Calculations on Ca3S2Se in P-6m2, No. 187 with PET-MAD-S 1.6 (machine-learned potential) yield a unit-cell volume (6 atoms) of 146.1 Å³.